Calculated properties

Sr2IrNiO6 (space group I4/m) | PBEsol | conventional cell volume: 236.4 Å³ | number of formula units Z: 2